Computed values

r2SCAN run on Lu2Au2In (P42/mnm) finished: unit-cell volume = 441.8 Å³, number of formula units Z = 4